At the DFT (r2SCAN) level, the (11-20) surface of NaLiYScSeS3 in R3m shows a surface energy of 0.84 J/m2.